- LiI in Fm-3m: GGA-PBE cell volume 218.3 Å³, number of formula units Z 4